When monoclinic NbAlO₄ is calculated with DD-r²SCANH with spin-orbit coupling, the difference between the lowest direct and fundamental band gaps (E_dir − Eg) in DD-r2SCANH is 0.24 eV.
When a neutral oxygen vacancy in Cu₂PO₄F (C2/c) (8f position, fractional coordinates 0.18, 0.09, 0.4, oxygen-rich environment) is calculated with r2SCAN meta-GGA, the formation energy of the unrelaxed defect is 4.49 eV and the change in net magnetisation is 0.0 Bohr magnetons.
We ran r2SCAN meta-GGA on GaMg₃ (P6₃/mmc) and found that its wavelength of the dip in R(λ) is 650 nm and its R at the reflectance dip is 76 %.
We ran r2SCAN meta-GGA on PtPd₄Mo (P2/m) and found that its ρλ along the worst axis is 19.8 ×10⁻¹⁶ Ω m².
When silicon-site boron next to a germanium vacancy in zinc-blende SiGe (F-43m) (atomically ordered alloy) is calculated with r2SCAN meta-GGA (remark: B_Si–v_Ge(+1) can rearrange into a lower defect; B_Si–v_Ge(0) can rearrange into a lower defect; at or just beyond a band edge in HSE06), the (0/1+) charge transition level above the VBM is -0.05 eV.
We ran r²SCAN with spin–orbit coupling on holes in Ga4As3P (P-43m) and found that its thermopower S with 1e+18 carriers/cm³ at 600 K is 561 μV K⁻¹, its thermopower S with 1e+19 carriers/cm³ at 600 K is 366 μV K⁻¹, its thermopower S with 1e+20 carriers/cm³ at 600 K is 190 μV K⁻¹ and its thermopower S with 1e+21 carriers/cm³ at 600 K is 76 μV K⁻¹.
We ran r2SCAN meta-GGA on In2CS (I-42d) and found that its a-axis lattice thermal conductivity at 300 K (r2SCAN, phonon BTE) is 14.96 W m-1 K-1, its κL along b at 300 K (r2SCAN, phonon BTE) is 14.96 W m-1 K-1, its lattice thermal conductivity κL in the c direction at 300 K from the phonon BTE with the r2SCAN functional is 16.65 W m-1 K-1, its Λ at κ_cum/κL = 0.5 (r2SCAN phonon BTE, 300 K) is 195.6 nm, its isotopically pure average lattice thermal conductivity at 300 K (r2SCAN, BTE) is 15.62 W m-1 K-1 and its proportion of heat-carrying phonon scattering due to four-phonon interactions in an r2SCAN BTE calculation at 300 K is 9.1 %.
When CaInAlF6 (P312) is calculated with vdW-DF-C09 (remark: doubtful), the electron effective mass m* is 0.86 m₀.